DFT results

HSE06 hybrid DFT run on Sr3BiAlO6 [P21/c] finished: computed bandgap = 3.08 eV
r²SCAN+rVV10 run on orthorhombic GeLi2Te4Tl2 [C222, #21] finished: computed bandgap = 0.70 eV
HSE06 hybrid DFT run on monoclinic As2Bi2HgZn [Pm, #6] finished: computed bandgap = 0.00 eV
BEEF-vdW run on orthorhombic Au2MnNi6Pd3 [Pmm2, #25] finished: computed bandgap = 0.00 eV
HSE06 hybrid DFT run on TiO2-OI [Pbca] finished: computed bandgap = 3.62 eV [measured: band gap 3.2 eV (brookite)]
mBEEF run on (11-20) trigonal HfN4NbTa2 surface [P3m1, #156], 6.0 Å film finished: computed bandgap = 0.00 eV
HSE12 run on (100) monoclinic Ag2Ga9Mg3 surface [C2/m, #12], 12.0 Å film finished: computed bandgap = 0.00 eV
DFT-LDA run on Ca2SeTe [P4/mmm] finished: computed bandgap = 1.61 eV
WC run on Cs2NiCl5 [I4mm] finished: computed bandgap = 0.57 eV
HSE06 hybrid DFT run on monoclinic C11H11FO2 [P2_1, #4] finished: computed bandgap = 4.64 eV
GW (G0W0 from r²SCAN) run on tetragonal Al2As2BeTe2Zn [P-42_1m, #113], start: r²SCAN finished: computed bandgap = 2.75 eV
HSE06 hybrid DFT run on trigonal HgTe2Zn [P3m1, #156] finished: computed bandgap = 0.90 eV
HSE06 hybrid DFT run on Rb2PaI4Br2 [C2/m] finished: computed bandgap = 3.27 eV
r2SCAN meta-GGA run on orthorhombic CeFe2GeN [Cmcm, #63] finished: computed bandgap = 0.00 eV
HSE06 hybrid DFT run on BeZnCd4Se6 [Cm] finished: computed bandgap = 2.01 eV
r2SCAN meta-GGA run on tetragonal MnPt2Zn [I4/mmm, #139] finished: computed bandgap = 0.00 eV
HSE06 hybrid DFT run on Hf2TaNiSi4 [Pmm2] finished: computed bandgap = 0.00 eV
r2SCAN meta-GGA run on tetragonal CdLaSi [I4_1md, #109], on the lattice of LaAgSi finished: computed bandgap = 0.00 eV
r²SCAN+rVV10 run on rhombohedral Br3I3Na8O [R-3m, #166] finished: computed bandgap = 3.05 eV
MGGAC run on Cs4Ag2PAs [Amm2], -1.6% biaxial strain in the (100) plane finished: computed bandgap = 1.45 eV
G0W0 with spin-orbit coupling run on tetragonal GeP4SiZn2 [I-4, #82] finished: computed bandgap = 2.05 eV
HSE06 hybrid DFT run on Mg(NO3)3 [Cc] finished: computed bandgap = 0.26 eV
HSE06 hybrid DFT run on trigonal S3Se3SnTi2 [P3m1, #156] (remark: doubtful) finished: computed bandgap = 0.23 eV
HSE12s run on orthorhombic Ga2GeIn2Se6Sn [Amm2, #38], +0.75% biaxial strain in the (001) plane finished: computed bandgap = 0.00 eV
r²SCAN+U run on rhombohedral MoO6Y3 [R-3, #148] finished: computed bandgap = 3.35 eV
DD-RSH-CAM run on Cs2UO2Cl4 [C2/m], +1.5% biaxial strain in the (001) plane finished: computed bandgap = 7.10 eV
HSE12 run on rhombohedral C3W4 [R3m, #160] finished: computed bandgap = 0.00 eV
HISS run on rhombohedral Pb5Se4Te [R-3m, #166], at 4 GPa finished: computed bandgap = 0.69 eV
r²SCAN+D3(BJ) run on HgSe2Sn, freestanding sheet finished: computed bandgap = 0.53 eV
GW (G0W0 from PBEsol) run on rhombohedral C2MgNa2O6 [R-3m, #166] finished: computed bandgap = 6.83 eV
r2SCAN meta-GGA run on trigonal Al2BaCaZn2 [P-3m1, #164] finished: computed bandgap = 0.00 eV
LAK run on tetragonal NbS [P4/nmm, #129] (remark: doubtful: it relaxed to a cell whose proportions differ from the given one's by over 8%) finished: computed bandgap = 0.00 eV